Formula	Space group	Method	Remark	Result
monoclinic VZn2Al8	C2/m	r²SCAN	-	conventional cell volume (Z = 2) 339.0 Å³
tetragonal NaNbO3 (sodium metaniobate)	P4mm	SevenNet-0 (machine-learned potential)	-	conventional cell volume 65.77 Å³; number of atoms in the cell 5
cubic RbCaH3 (rubidium calcium hydride)	Pm-3m	r2SCAN+rVV10	-	cell volume (5 atoms) 90.60 Å³
monoclinic SrZn11Al	C2/m	r²SCAN	-	unit cell volume (Z = 2) 416.3 Å³
hexagonal YSb (yttrium monoantimonide)	P6_3/mmc	r²SCAN	-	cell volume 243.2 Å³; number of atoms in the cell 8
monoclinic Na3CeI4Br2	C2	r2SCAN+U	-	unit cell volume (Z = 2) 758.6 Å³
rhombohedral Ti2WB6	R-3m	HSE	-	volume of the conventional unit cell (hexagonal axes) 227.3 Å³; number of formula units Z 3
Cs2CaCdSb2	P-4m2	N12	-	unit cell volume 233.0 Å³; number of atoms in the cell 6
CuAu-type NaBi	-	GGA-PBEsol	-	volume of the unit cell (2 atoms) 55.42 Å³
tetragonal ZrNi2In5	I4/mmm	GGA-PBEsol	-	cell volume V 292.6 Å³; number of formula units Z 2
TiWN	P3m1	SevenNet-0 (machine-learned potential)	-	volume of the unit cell (3 atoms) 35.84 Å³
hexagonal LuAgO2	P6_3/mmc	HSE	-	cell volume (8 atoms) 127.3 Å³; volume per atom 15.91 Å³
orthorhombic ScZrVMn	Pmmm	GGA-PBEsol	not the ground state	cell volume V (Z = 1) 67.56 Å³; volume per atom 16.89 Å³
tetragonal Fe7Co4Si5	I-42m	r²SCAN	-	volume of the unit cell (Z = 2) 340.5 Å³
Re3P	I-42m	r²SCAN	-	unit cell volume 445.0 Å³; number of formula units Z 8
cubic MgZr2Nb	Fm-3m	GGA-PBE	-	volume of the unit cell (16 atoms) 334.2 Å³